Calculated properties

1. Ba$_{2}$Ag$_{6}$SnPb (Amm2, orthorhombic): optB88-vdW (remark: doubtful: it includes the strain energy of another functional's geometry) excess enthalpy over a mechanical mixture of I4mm BaAg$_{3}$Sn and I4mm BaAg$_{3}$Pb 0.608 meV/atom